Calculated properties

Er₂O₂S (P3̄m1), at 600 K
functional: r2SCAN
frequency below which heat is carried (50%): 70 cm-1
frequency below which heat is carried (90%): 154 cm-1

a-Al–Hf–O (25 at.% Al, 12.5 at.% Hf and 62.5 at.% O), P dopant on an Al site
functional: HSE06
remark: this method failed its lab check; a learned potential made the glass
standard deviation over sites of the transition level above valence band (+2/+1): 0.31 eV
standard deviation over sites of the transition level above valence band (+1/0): 0.36 eV
standard deviation over sites of the transition level above valence band (0/-1): 0.33 eV
standard deviation over sites of the transition level above valence band (+2/0): 0.19 eV